Within r2SCAN+SOC, Nb10CuRh [C2/m] is found to have a unit cell volume (Z = 2) of 410.8 Å³.